DFT results

At the r²SCAN level, CsIrO4 in I41/amd, #141 shows a mean atomic volume of 21 Å3/atom.
According to phonons at Γ and the response to a field (r2SCAN+rVV10), AgCd2InSe4 in Pmn21, #31 (temperature: 300, carriers: electrons, doping: 19) has a zero-frequency dielectric constant ε(0) given to AMSET of 10.0 and an effective polar-mode energy Epo of 25 meV.
At the r²SCAN level, monoclinic tungsten dioxide in P21/c, #14 shows a shear modulus G of 141.5 GPa and an elastic modulus of 367 GPa.
At the r2SCAN+U level, Mn7O8 in I-4, #82 shows an enthalpy of formation of -1.8 eV/atom.